First-principles data

r2SCAN meta-GGA predicts that ZrTiMn₂ (space group P4/mmm) has an elastic constant (C11) of 107 GPa, an elastic constant (C12) of 56.1 GPa, an elastic constant (C13) of 66.9 GPa, an elastic constant (C33) of 106 GPa, an elastic constant (C44) of 42.4 GPa and an elastic constant (C66) of 52.2 GPa. r2SCAN meta-GGA predicts that Y3Ag4Zn2 (space group Amm2) has an elastic constant (C11) of 87.7 GPa, an elastic constant (C12) of 73.3 GPa, an elastic constant (C13) of 73.6 GPa, an elastic constant (C22) of 107 GPa, an elastic constant (C23) of 59.0 GPa and an elastic constant (C33) of 110 GPa. r2SCAN meta-GGA predicts that BaSn₂F₁₀ (space group C2/c) has an elastic constant (C11) of 64.3 GPa, an elastic constant (C12) of 15.7 GPa, an elastic constant (C13) of 37.0 GPa, an elastic constant (C22) of 48.9 GPa, an elastic constant (C23) of 26.0 GPa and an elastic constant (C33) of 42.3 GPa. r2SCAN meta-GGA predicts that Mg₃PdIn (space group C2/m) has an elastic constant (C44) of 40.5 GPa, an elastic constant (C55) of 41.6 GPa, an elastic constant (C66) of 33.6 GPa, an elastic constant (C15) of -0.6 GPa, an elastic constant (C25) of 0.6 GPa and an elastic constant (C35) of 7.4 GPa.